Pt₅AgSi (#123), neutral silicon-site vacancy, pure-element reservoirs, 28-atom supercell
functional: PBEsol
formation energy: 3.85 eV

gamma′-TiCo₃, neutral cobalt-site vacancy, Co-rich regime
functional: r2SCAN
formation energy: 1.61 eV

Zr₃Pd₃Zn₂Al (#38), neutral zinc-site vacancy, pure-element reservoirs, 27-atom supercell
functional: PET-OMAD-S (machine-learned potential)
formation energy: 1.86 eV

Pt₃TeS₅, neutral sulfur-site vacancy (site 3 of 5) in a sheet, pure-element reservoirs, 27-atom supercell
functional: PBEsol
formation energy: 2.00 eV

TiGeTe₄, neutral tellurium-on-titanium antisite defect in a sheet, pure-element reservoirs, 36-atom supercell
functional: LDA
remark: doubtful: it includes the strain energy of another functional's geometry
formation energy: 3.29 eV

CaPtP (#26), neutral platinum-site vacancy (site 1 of 2), pure-element reservoirs, 24-atom supercell
functional: r2SCAN
formation energy: 2.51 eV

SrB4O7 (Pmn21), neutral B vacancy, site 4b at 0.25 0.82 1.0, B-rich
functional: r2SCAN
formation energy: 9.70 eV

Ti3SnH (Pm-3m), neutral H vacancy, 35-atom cell, from the pure elements
functional: r2SCAN
formation energy: 1.02 eV